Simulation summary

MgNiB4 (Cmmm, #65) / r²SCAN / average net Bader charge per Mg atom: 1.72 e / average net Bader charge per Ni atom: 0.25 e / average net Bader charge per B atom: -0.49 e
PtCuZn2 (Pmmn, #59) / r²SCAN / average net Bader charge per Pt atom: -1.03 e / average net Bader charge per Cu atom: 0.13 e / average net Bader charge per Zn atom: 0.45 e
Ba2RhIrO6 (C2/m, #12) / r²SCAN / average net Bader charge per Ba atom: 1.62 e / average net Bader charge per Rh atom: 1.38 e / average net Bader charge per Ir atom: 1.87 e / average net Bader charge per O atom: -1.08 e
Y3Sn7 (Cmmm) / r²SCAN / average net Bader charge per Y atom: 1.56 e / average net Bader charge per Sn atom: -0.67 e